First-principles data

Crystal; Functional; Remark; Inverse interface capacitance with relaxed ions [m²/F]; Added equivalent oxide thickness with relaxed ions [Å]
SrF2(110) on top of Pd(110); r2SCAN+rVV10; "an idealized interface; this method failed its lab check"; 0.7; 0.2